DFT results

crystal & symmetry & functional & mass that the first step takes up as Si [%] \\
\hline
HfZrO4 & P2/c & r²SCAN & 16.8 \\